Formula	Symmetry	Functional	Remark	Result
CsRbNa2S2	P4mm	r2SCAN	-	volume of the unit cell 174.8 Å³; number of formula units Z 1; volume per atom 29.14 Å³
NbZrN2	P-6m2	PBEsol	-	cell volume 44.56 Å³; number of atoms in the cell 4
SrScIn	P4/nmm	PBEsol	-	unit cell volume 186.3 Å³; number of formula units Z 2
NaNpO(PO4)	C2/c	r2SCAN	-	unit-cell volume 461.4 Å³; number of atoms in the cell 32
AgO	P42/mmc	PBE	-	unit cell volume (4 atoms) 61.08 Å³; volume per atom 15.27 Å³
YN2	Fm-3m	rMS-RPBEl	-	cell volume 169.8 Å³; number of atoms in the cell 12; volume per atom 14.15 Å³
CuZrF6	R-3	SevenNet-l3i5 (machine-learned potential)	-	conventional cell volume (hexagonal axes) 379.8 Å³; number of atoms in the cell 24
cadmium manganite	Fddd	MACE-MPA-0 (machine-learned potential)	doubtful	cell volume V (56 atoms) 707.1 Å³